Simulation summary

r²SCAN predicts that MoIrPd [P-3m1] has a cell volume (6 atoms) of 88.86 Å³. r²SCAN predicts that PtAgCuAl5 [P3m1] has a unit cell volume (Z = 1) of 125.6 Å³. GGA-PBE predicts that Fe4CoNi2 [R-3m] has a conventional cell volume (hexagonal axes, 21 atoms) of 242.2 Å³ and a volume per atom of 11.53 Å³. GGA-PBEsol predicts that SnGe7 [R3m] has a volume of the unit cell (hexagonal axes, 24 atoms) of 582.1 Å³ and a volume per atom of 24.26 Å³. HSE06 gives Bi2Ge2O7 [Fd-3m] a volume of the unit cell of 1041 Å³ and a number of formula units Z of 8. r²SCAN predicts that Na4RuGe [P4/nmm] has a volume of the conventional unit cell (Z = 2) of 354.2 Å³. LDA predicts that MgZn [Cmcm] has a volume of the conventional unit cell (8 atoms) of 134.8 Å³. r²SCAN gives Ni5Al3 [Im-3m] a unit-cell volume of 181.4 Å³ and a number of atoms in the cell of 16. GGA-PBEsol gives CoNi2 [Cmcm] a cell volume (12 atoms) of 124.8 Å³. r2SCAN+rVV10 gives Ca2ZnAsN [P4/mmm] a cell volume V (Z = 1) of 91.40 Å³. PET-MAD-S 1.6 (machine-learned potential) gives Hf2Zr2N3 [R3m] a conventional cell volume (hexagonal axes, Z = 3) of 285.0 Å³. r²SCAN predicts that ScZr2Sb [P42/mmc] has a cell volume (8 atoms) of 177.7 Å³. PET-MAD-S 1.6 (machine-learned potential) gives CuTi4Al5 [P4/mmm] a conventional cell volume (10 atoms) of 154.0 Å³. PBEsol+D3(BJ)-ATM gives PuAl [P4/mmm] a unit cell volume of 35.61 Å³ and a number of atoms in the cell of 2. r²SCAN predicts that WMoCuAl9 [P312] has a cell volume V (Z = 1) of 178.4 Å³ and a volume per atom of 14.86 Å³. optB88-vdW gives LaZnGe [P-6m2] a unit-cell volume of 71.50 Å³, a number of atoms in the cell of 3 and a volume per atom of 23.83 Å³.